Simulation summary

| Formula | Functional | Signed inversion gap at the G0W0 level (negative when bands are inverted) [eV] | Energy margin of the topological classification (G0W0) [eV] |
|---|---|---|---|
| stannite Ag$_{2}$CdGeSe$_{4}$ | G₀W₀@HSE06 with spin-orbit coupling | 1.18 | 1.18 |